First-principles data

According to HSE06, orthorhombic FrLiS (Cmcm) has a computed band gap of 2.8 eV.
According to HSE06, tetragonal MgPd5Al2 (I4/mmm) has a computed band gap of 0.0 eV.
According to PBE0, rhombohedral Sn2Ge2STe3 (R3m) (+3% biaxial strain in (0001), no Poisson relaxation) has a computed band gap of 1.3 eV.
According to HSE06, orthorhombic Zn3TeSe2 (Imm2) has a computed band gap of 2.0 eV.
According to HSE06, triclinic KMg2FeAlSi3O12 (P1) has a computed band gap of 3.0 eV.
According to HSE06, tetragonal RbLaGe(CN2)4 (I-4) has a computed band gap of 5.0 eV.
According to MS2, B1-MoN (Fm-3m) has a computed band gap of 0.0 eV. In the lab, it shows a band gap of 0 eV (B1, a metal, no gap).
At the HSE06 level, Au3P2 (P-4m2) shows a computed band gap of 0.0 eV.